formula & space group & method & result \\
\hline
Ba2SeTe & R3m & HSE06 & conventional cell volume (hexagonal axes) 478.0 Å³; number of formula units Z 3 \\
titanium vanadium carbide (TiV3C4) & #25 & vdW-DF-C09 & conventional cell volume 93.06 Å³; number of atoms in the cell 8; volume per atom 11.63 Å³ \\
PbFCl-type NdOCl & - & PBE & volume of the conventional unit cell (Z = 2) 113.8 Å³; volume per atom 18.96 Å³ \\
Au2NaAg5 intermetallic & #65 & BEEF-vdW & cell volume V (Z = 2) 305.3 Å³; volume per atom 19.08 Å³ \\
Sc3Rh4Zn intermetallic & #166 & r²SCAN & unit-cell volume (hexagonal axes, Z = 3) 376.9 Å³ \\
Hf6Fe5Cu & Immm & r²SCAN & unit-cell volume (Z = 2) 376.3 Å³; volume per atom 15.68 Å³ \\
Ag3CoAl4 & P4/mmm & r2SCAN+rVV10 & unit-cell volume (Z = 1) 119.1 Å³ \\
Hf3Ba3AsP5 & #8 & r²SCAN & cell volume V (24 atoms) 597.7 Å³ \\
W2MoGeSi5 & #8 & PET-OMAD-S (machine-learned potential) & cell volume V (Z = 2) 244.7 Å³ \\
aluminum gallium selenide (AlGaSe2) & #8 & LDA & cell volume V 569.6 Å³; number of formula units Z 6 \\
hafnium tungsten selenide (HfWSe4) & #10 & rVV10 & unit cell volume (6 atoms) 139.1 Å³; volume per atom 23.19 Å³ \\
tin bismuth selenide (SnBi2Se4) & #66 & PBEsol & volume of the unit cell 798.0 Å³; number of atoms in the cell 28 \\
ordered InP0.6As0.4 & #160 & PBE & volume of the conventional unit cell (hexagonal axes, 30 atoms) 830.8 Å³ \\
N2H8RuCl6 & #139 & r2SCAN+rVV10 & volume of the unit cell 458.0 Å³; number of formula units Z 2 \\
bismuth indium oxide (BiInO2) & #194 & PBEsol & volume of the unit cell (8 atoms) 133.2 Å³ \\
fcc Ti & - & PET-MAD-S 1.6 (machine-learned potential) & unit-cell volume (4 atoms) 70.89 Å³ \\